Computed values

At the SevenNet-l3i5 (machine-learned potential) level, the Ca-Y compound Ca₃Y (P4/nmm, No. 129) shows a unit-cell volume (8 atoms) of 316.6 Å³. According to PET-MAD-S 1.6 (machine-learned potential), CaMg2P2O8 (P-3) has a unit-cell volume (Z = 1) of 174.2 Å³. According to LDA, Mg3Rh3In (R-3m) has a unit-cell volume (hexagonal axes, Z = 3) of 346.1 Å³ and a volume per atom of 16.48 Å³. According to MACE-MPA-0 (machine-learned potential), Rh2AlIn (P-3m1) has a unit-cell volume (12 atoms) of 184.0 Å³. At the r²SCAN+rVV10 level, rosiaite-type CaSb₂O₆ shows a unit-cell volume (Z = 1) of 118.8 Å³ and a volume per atom of 13.20 Å³. At the PBE+U level, Eu2Rh5B4 (Fmmm) shows a unit-cell volume (44 atoms) of 630.1 Å³ and a volume per atom of 14.32 Å³. According to GGA-PBEsol, the Pt-Ga-Sn compound Pt₂GaSn (Fdd2, No. 43) has a unit-cell volume of 1163 Å³, a number of formula units Z of 16 and a volume per atom of 18.17 Å³. According to HSE, La8Ga7VO24 (P-1) has a unit-cell volume of 473.2 Å³ and a number of formula units Z of 1. At the r²SCAN0 level, lanarkite (Pb₂O(SO₄)) shows a unit-cell volume (32 atoms) of 497.6 Å³. At the r²SCAN+rVV10 level, the Y-Rh-Zn compound YRh₂Zn₃ (P6/mmm, No. 191) shows a unit-cell volume (6 atoms) of 97.81 Å³. According to GGA-PBEsol, HfTiCSi (Pm) has a unit-cell volume of 110.7 Å³ and a number of atoms in the cell of 8. According to MACE-MPA-0 (machine-learned potential), Sr2SnIrO6 (C2/m) has a unit-cell volume (20 atoms) of 266.2 Å³ and a volume per atom of 13.31 Å³. At the r²SCAN level, the Ti-Co-Ga compound TiCoGa₅ (P4/mmm, No. 123) shows a unit-cell volume (7 atoms) of 104.4 Å³. At the GGA-PBEsol level, the Ir-Ni compound Ir₂Ni (Fmmm, No. 69) shows a unit-cell volume of 155.0 Å³ and a number of formula units Z of 4. At the SevenNet-l3i5+D3(BJ) (machine-learned potential) level, InGaN2 (P-4m2) shows a unit-cell volume of 54.17 Å³ and a number of formula units Z of 1. According to r²SCAN, Li₂SrSiO₄ (I4̄2m, No. 121) has a unit-cell volume (16 atoms) of 177.8 Å³ and a volume per atom of 11.11 Å³. According to r²SCAN+rVV10, calcium palladium hydride (Ca₂PdH₅) (Cmmm, No. 65) has a unit-cell volume of 346.9 Å³ and a number of formula units Z of 4. At the r²SCAN level, yttrium iron boride (Y₂Fe₁₄B) (P4₂/mnm, No. 136) shows a unit-cell volume (Z = 4) of 913.9 Å³ and a volume per atom of 13.44 Å³. At the MS-B86bl level, ordered Sn₀.₁₂₅Si₀.₈₇₅ (Pm, No. 6) shows a unit-cell volume of 175.3 Å³, a number of atoms in the cell of 8 and a volume per atom of 21.92 Å³. According to GGA-PBEsol, CaCuTiH6 (F-43m) has a unit-cell volume (36 atoms) of 381.0 Å³. According to TPSS, Nb3In (Pm-3n) has a unit-cell volume (8 atoms) of 148.5 Å³. At the SevenNet-l3i5 (machine-learned potential) level, Cs2SiF6 (Fm-3m) shows a unit-cell volume (Z = 4) of 746.0 Å³. At the GGA-PBEsol level, niobium carbide (NbC) (P6₃/mmc, No. 194) shows a unit-cell volume of 43.74 Å³ and a number of formula units Z of 2. According to r²SCAN, BaCuTeF (P2₁/m, No. 11) has a unit-cell volume of 184.2 Å³, a number of atoms in the cell of 8 and a volume per atom of 23.03 Å³. According to HSE06+D3(BJ), Sr₃Bi₂Se₄Te₂ (R3̄m, No. 166) has a unit-cell volume (hexagonal axes) of 988.8 Å³ and a number of formula units Z of 3. According to r²SCAN, iridium germanide (IrGe) (Pnma, No. 62) has a unit-cell volume of 125.2 Å³ and a number of atoms in the cell of 8. At the r²SCAN level, uranium rhenium carbide (URe₂C₂) (P3̄m1, No. 164) shows a unit-cell volume of 62.80 Å³ and a number of formula units Z of 1. According to r²SCAN, SrMn2P2 (I4/mmm) has a unit-cell volume of 197.6 Å³, a number of formula units Z of 2 and a volume per atom of 19.76 Å³. At the GGA-PBEsol level, rocksalt LaTe (Fm3̄m, No. 225) shows a unit-cell volume (8 atoms) of 260.8 Å³ and a volume per atom of 32.60 Å³. At the r²SCAN level, HfTiN (C2/m) shows a unit-cell volume of 167.5 Å³ and a number of atoms in the cell of 12. According to GGA-PBEsol, the Mg-Sc-Sn compound MgScSn₆ (P4/mmm, No. 123) has a unit-cell volume of 193.4 Å³ and a number of atoms in the cell of 8. According to PET-OMat-S (machine-learned potential), molybdenum nickel germanide (MoNiGe₄) (R3̄m, No. 166) has a unit-cell volume (hexagonal axes) of 302.3 Å³ and a number of atoms in the cell of 18.